Computed values

[DFT (PBE)] 2H-SiC (space group P63mc), at 1.5 GPa: lowest optical-branch frequency at the BZ center (negative for an imaginary mode) = 257.0 cm-1
[DFT (PBE)] GaAl2P2As (space group I-4m2): lowest optical-branch frequency at the BZ center (negative for an imaginary mode) = 94.54 cm-1